PBEsol predicts that Zn2Mg2Se3S (space group C2, No. 5) has a static dielectric constant of 8.5.
r2SCAN and r2SCAN+rVV10 gives ZnSeO3·H2O (space group P21/c, No. 14) a static dielectric constant of 7.0.